Calculated properties

formula, symmetry, theory, result
Pb2SSnSrTe3, "Pm, #6", PBEsol, unit cell volume (Z = 1) 257.1 Å³; volume per atom 32.14 Å³
C24H36N2NiO8, "P1, #1", r2SCAN+rVV10, volume of the conventional unit cell 609.9 Å³; number of formula units Z 1; volume per atom 8.590 Å³